Simulation summary

| compound | functional | remark | density [g/cc] |
|---|---|---|---|
| a-Ga₀.₀₈Ge₀.₁₂Sb₀.₁₄Te₀.₆₆ | r2SCAN+rVV10 | a learned potential made the glass | 5.61 |